CrCoF6 (R-3) was studied in PBEsol, where its enthalpy of formation equals -2.2 eV atom⁻¹.

Within rVV10, PdSn (Pnma, orthorhombic) is found to have an enthalpy of formation of -0.5 eV atom⁻¹.

Within r2SCAN, K3VMo3O13·2H2O (C2/m) is found to have an enthalpy of formation of -2.0 eV atom⁻¹.

Al<sub>5</sub>IrRh<sub>4</sub> (P4/mmm, tetragonal) was studied in r2SCAN, where its enthalpy of formation equals -1.1 eV atom⁻¹.

Within r²SCAN+U, RbK2Cu2F7 (I4/mmm) is found to have an enthalpy of formation of -2.5 eV atom⁻¹.

ordered In<sub>0.5</sub>Al<sub>0.5</sub>Sn (P4/mmm, tetragonal) was studied in PET-OMAD-S (machine-learned potential) (remark: doubtful: it relaxed to a cell whose proportions differ from the given one's by over 8%), where its enthalpy of formation equals 0.1 eV atom⁻¹.

Within r²SCAN+rVV10, AlO<sub>4</sub>N (P2/c, monoclinic) is found to have an enthalpy of formation of -1.5 eV atom⁻¹.

When LaSe (Fm-3m) is measured, the formation enthalpy is -398.5 kJ/mol, or -2.065 eV/atom (298.15 K, derived from measured atomisation enthalpy, Knudsen effusion mass spectrometry). rock-salt LaSe (Fm-3m) was studied in revPBE+D3, where its enthalpy of formation equals -2.0 eV atom⁻¹.

Ga<sub>2</sub>BaGeSe<sub>6</sub> (P1, triclinic) was studied in r²SCAN+rVV10, where its enthalpy of formation equals -1.0 eV atom⁻¹.

AlSr<sub>2</sub>LiSi<sub>2</sub> (Ibam, orthorhombic) was studied in r2SCAN, where its enthalpy of formation equals -0.5 eV atom⁻¹.

Hf3VIn2C2 (P3m1) was studied in r2SCAN, where its enthalpy of formation equals -0.7 eV atom⁻¹.

Pd<sub>3</sub>Te<sub>4</sub> (R-3m, rhombohedral) was studied in r²SCAN+rVV10, where its enthalpy of formation equals -0.3 eV atom⁻¹.